Calculated properties

| compound | space group | system | functional | ML-potential energy change for the most favourable interchange of two atoms (ML-relaxed cells, not DFT-relaxed) [eV] | machine-learned potential energy difference, lowest competing ordering minus the given structure, in cells relaxed by that potential and not by DFT (smallest cells, or any size if clearly below that structure) [meV atom⁻¹] |
|---|---|---|---|---|---|
| Cu3AsSe2S2 | C2 | pair: S Se | a learned potential | 0.03 | 4 |